We ran LDA on Cs2PtS2 (space group Immm) and found that its orientationally averaged effective hole mass (harmonic average) is 0.900 m₀.

When O$_{11}$SrTa$_4$ (space group P6$_3$22, #182) is calculated with r²SCAN, the formation energy from the elements is -3.22 eV atom⁻¹.

We ran PBEsol on dizirconium carbide (space group P-31m, #162) and found that its min. optical phonon freq. at Γ (imag. as negative) is 71.50 cm⁻¹.

We ran r2SCAN + spin-orbit coupling on C$_{36}$H$_{26}$N$_8$ (space group P-1, #2) and found that its spin splitting of the valence band is 0.00 meV, its linear-in-k valence-band spin-splitting parameter is 0.00 eV Å, its conduction-electron spin splitting is 0.00 meV and its spin-splitting strength α in the conduction band is 0.00 eV Å.

We ran r²SCAN on GaLa$_8$Zn$_2$ (space group C2/m, #12) and found that its width of the hyperbolic frequency range is 0.00 eV and its mean imaginary part of the interband dielectric function from 800 to 2500 nm is 54.

We ran rigid-ion Morse (force field) on Mg$_5$O$_6$Zn (space group P-6m2, #187) and found that its volume is 11.2 Å^3/atom.

When AsTaTe (space group Immm, #71) is calculated with r²SCAN, the density of states at the Fermi level with spin-orbit coupling is 0.47 per eV per atom.

When SnGe3C6 (space group R3m) is calculated with rVV10, the theoretical band gap E$_g$ is 0.00 eV.

When a $\mathrm{Pb_{i}}$ center in lead tetraborate (space group Pmn2$_1$, #31) is calculated with HSE06 (remark: further charges may be stable), the (4+/2+) transition level above the valence band is 0.92 eV, the (4+/2+) transition level below the conduction band is 4.70 eV, the (2+/+) double donor level above the valence band is 3.53 eV, the (2+/+) double donor level below the conduction band is 2.10 eV, the (+/0) donor level above the valence band is 3.88 eV and the (+/0) donor level below the conduction band is 1.75 eV.

When Cs$_3$NpS$_8$Sc$_3$ (space group R-3m, #166) is calculated with r2SCAN+rVV10, the theoretical band gap E$_g$ is 1.04 eV.

We ran r2SCAN+rVV10 on Ca$_2$LaO$_7$Ru$_2$ (space group Cmc2$_1$, #36) (remark: the magnetic order is undecided) and found that its net spin moment is 0.00 Bohr magnetons per atom.

We ran r²SCAN on weberite-type La$_3$O$_7$Ta (space group Cmcm, #63) (uniaxial [010] strain of -1%) and found that its E(ε) − E(0) is 0.675 meV atom⁻¹ and its longitudinal stress in uniaxial tension (+) or compression (−) is -1.448 GPa.

We ran r²SCAN on Si$_6$Sr (space group Cmcm, #63) and found that its Im ε$_{inter}$ at ħω = 0.5 eV is 28, its Im ε$_{inter}$ at ħω = 0.75 eV is 14, its Im ε$_{inter}$ at ħω = 1 eV is 11, its Im ε$_{inter}$ at ħω = 1.25 eV is 6.5, its Im ε$_{inter}$ at ħω = 1.5 eV is 6.8 and its Im ε$_{inter}$ at ħω = 2 eV is 10.

When Ag$_2$Na$_3$O$_6$Sb (space group C2/m, #12) is calculated with r²SCAN, the average Bader volume of Na is 8.1 Å^3, the average Bader volume of Ag is 16.1 Å^3, the average Bader volume of Sb is 9.2 Å^3 and the average Bader volume of O is 14.2 Å^3.

When K2YNb5O15 (space group P4/mbm) is calculated with HSE06, the theoretical smallest direct gap is 3.65 eV and the theoretical electronic band gap E$_g$ with SOC included is 3.29 eV.

We ran r²SCAN on AgF$_2$O$_2$Sr$_2$ (space group I4/mmm, #139) (remark: metallic, and in good metals electrons carry most of the heat) and found that its Pugh's ductility index (B/G) is 2.05, its compressional wave velocity is 5.27 km/s, its transverse elastic wave velocity v$_t$ is 2.87 km/s, its average acoustic velocity is 3.20 km/s, its Debye temperature T$_D$ is 382 K and its minimum lattice contribution to the thermal conductivity is 0.99 W/m·K.